Mn-Fe-Ni compound Mn2FeNi3 in Cmmm by MEAM (force field) (remark: doubtful: it relaxed to a cell whose proportions differ from the given one's by over 8%) -> cell volume 139.5 Å³, number of formula units Z 2, volume per atom 11.63 Å³
LaAg2SbO2Se2 in P4mm by vdW-DF2 -> unit cell volume 175.7 Å³, number of formula units Z 1
InAl2N3 (indium aluminum nitride) in Cmc21 by HSE06 -> cell volume 283.2 Å³, number of formula units Z 4
Mg-Pd-Al compound MgPd2Al in P4/mmm by HSE06 -> cell volume (Z = 1) 60.35 Å³, volume per atom 15.09 Å³
HfTiAg2 in P4mm by r2SCAN -> volume of the unit cell 72.38 Å³, number of formula units Z 1
Nb2B3Sb in Cmmm by r2SCAN -> unit-cell volume 338.2 Å³, number of atoms in the cell 24
C7H8Cl2O4 in C2 by rVV10 -> cell volume V 924.0 Å³, number of atoms in the cell 84
InGaSeTe in P-6m2 by LDA -> conventional cell volume 227.7 Å³, number of formula units Z 2